At the r2SCAN meta-GGA level, TiZrC (No. 12) shows a phonon-limited resistivity at 300 K of 36.9 μΩ cm.
At the r2SCAN meta-GGA level, ScMgRh4Al2 (P4/mmm) shows a phonon-limited resistivity at 300 K of 4.7 μΩ cm.
According to DFT (PBEsol), Al5Ta (No. 8) has a phonon-limited resistivity at 300 K of 13.9 μΩ cm.
At the r2SCAN meta-GGA level, Heusler SnHfNi2 shows a phonon-limited resistivity at 300 K of 38.0 μΩ cm.